r2SCAN+U gives PuLiFr₂I₆ [Fm3̄m] an E_above_hull of 0.0 meV per atom and a D_calc of 5.36 g/cm³.